DFT results

formula & space group & system & functional & remark & ε(0) \\
\hline
monoclinic HgGa2S2Se2 & C2, monoclinic & at 3 GPa & GGA-PBEsol & doubtful & 12 \\
triclinic MnIn2F6 & P-1, triclinic & - & r²SCAN+U and HSE06 & - & 13 \\
orthorhombic NaYSeTe & I212121, orthorhombic & -0.8% biaxial strain in the (001) plane & GGA-PBEsol & doubtful: it relaxed to a cell whose proportions differ from the given one's by over 8% & 12 \\
orthorhombic NH4CsF2 & Pnma, orthorhombic & - & r2SCAN meta-GGA & - & 8 \\